Simulation summary

Compound & Symmetry & Method & 450 nm reflectance [%] & 550 nm reflectance [%] & 633 nm reflectance [%] & 650 nm reflectance [%] \\
\hline
orthorhombic LaNi & No. 62 & r²SCAN & 57 & 57 & 59 & 59 \\
Zr6AgZn5 & Immm & r²SCAN & 51 & 55 & 55 & 55 \\
tetragonal Ag₂AlMgSr & No. 119 & r²SCAN & 64 & 78 & 83 & 82 \\
MnGa & I41/amd & r²SCAN & 50 & 54 & 57 & 56 \\